First-principles data

* Po2As2Se (R-3m): PET-MAD-S 1.6+D3(BJ) (machine-learned potential) unit-cell volume (hexagonal axes) 409.2 Å³, number of atoms in the cell 15
* tetragonal PdNiPt2Si2 (#115): HSEsol+SOC unit-cell volume (Z = 1) 78.94 Å³